HSE predicts that an aluminum-on-hafnium substitution in cotunnite HfO2 in Pnma, No. 62 has an E(−/+) - E_VBM of 1.58 eV and an E_CBM - E(−/+) of 3.40 eV.
HSE predicts that CrCoTlCl6 in C2, No. 5 has a maximum absolute site-projected moment within Cr spheres of 2.77 μ_B and a maximum absolute site-projected moment within Co spheres of 2.67 μ_B.
r²SCAN predicts that Ga3PdTa2 in P63/mmc, No. 194 has a ΔEf of -0.39 eV atom⁻¹.
r²SCAN predicts that Pu3NpK4O12 in C2/m, No. 12 has an effective mass of holes at 15° to the ab-plane normal of 4.5 m₀, a hole eff. mass (b direction) of 5.3 m₀ and an effective mass of holes at 15° to the a-axis of 6.3 m₀.